InAlN2 (Pmc21, #26) (at 300 kelvin) was studied in r2SCAN, where its lattice thermal conductivity along the a axis equals 97 W/m·K, its κL,b equals 62 W/m·K and its lattice thermal conductivity along [001] equals 66 W/m·K.
Within r²SCAN+U, Cu6SnTa6SiO22 (R-3, #148) is found to have an enthalpy of formation of -2.4 eV/atom.
Within HSE06, CaAlSiN3 (Cc, #9) is found to have a calculated minimum vertical gap between the valence and conduction bands of 4.76 eV. Experiment gives CaAlSiN3 (Cmc21) an optical gap of 5.3 eV (powder, absorption edge, approximate, diffuse reflection).
Within r2SCAN, LaMg2Ru (Cmcm, #63) is found to have an elastic constant C44 of 25.2 GPa, an elastic constant C55 of 34.3 GPa and an elastic constant C66 of 20.1 GPa.
the InGaAs (In content 25%)–GaAs heterointerface (substrate: GaAs(110)) was studied in HSE06 + SOC, where its CBO (GaAs − In0.25Ga0.75As) equals 0.186 eV, its VBO (In0.25Ga0.75As − GaAs) equals 0.143 eV, its calculated bandgap of In0.25Ga0.75As equals 0.976 eV and its calculated bandgap of GaAs equals 1.304 eV.
Within r2SCAN, Sc5Zn3 (P4/mmm) is found to have an avg. Bader vol. (Sc) of 15.3 Å^3 and an avg. Bader vol. (Zn) of 26.8 Å^3.
Within PBEsol, Hf6Nb2MoIn3 (Cmmm, #65) is found to have a density of electronic states g(E) within roughly 0.4 eV on either side of the Fermi level of 0.808 states/eV per atom, a G_Hill of 56.32 GPa, an E_VRH of 146.7 GPa, a νH of 0.302, a speed of sound (longitudinal, polycrystalline) of 4.111 km/s and a transverse acoustic velocity vT in polycrystalline form of 2.189 km/s.
Within rVV10, Ge5SnS5Te (P3m1, #156) (under biaxial strain of -1.2% in the (0001) plane) is found to have a unit-cell edge length a of 3.795 Å, a lattice parameter c of 23.88 Å, a ρ of 4.291 g/cm³, a ⟨dNN⟩ of 2.613 Å, a shortest Sn–X distance (X in the first shell) of 2.944 Å and a maximum first-shell Sn–neighbour separation r_max of 2.944 Å.
Sr3CaO4 (Cmmm, #65) was studied in r2SCAN, where its optical dielectric constant equals 3.53, its ionic contribution to the dielectric constant equals 14.7, its refr. index equals 1.88, its linear birefringence equals 0.000, its reflectivity below the band gap equals 0.093 and its electronic contribution to the polarizability equals 14.3 Å³ per formula unit.
Within HSE06, the O 1s core level of La2SiO5 (P21/c) is found to have a binding energy with respect to the top of the valence band of 526.74 eV.
Mo4Tc4Ge8Si8H (P1) (no spin) was studied in r2SCAN, where its enthalpy of formation equals -0.2 eV/atom.
Within r²SCAN+rVV10, C12H14CdN4O7S (Cc, #9) is found to have a ρ of 1.94 g/cm³.
BaB2SiS6 (P1, #1) was studied in GW (G0W0 from HSE06), where its calculated band-gap energy equals 4.4 eV.
Ga2AsSb(001) covered by VP was studied in r2SCAN, where its interfacial energy σ equals 1.68 J/m2.
Within r2SCAN, Y2AlF9 (P-3m1, #164) is found to have an optical dielectric constant of 1.90, an ionic contribution to the dielectric constant of 4.03, a refr. index of 1.38, a linear birefringence of 0.005, a reflectivity below the band gap of 0.025 and an electronic contribution to the polarizability of 11.3 Å³ per formula unit.
Within SCAN+rVV10, IrAg2Cu3 (P2/m, #10) is found to have a density of electronic states g(E) within roughly 0.2 eV on either side of the Fermi level of 0.557 states/eV per atom.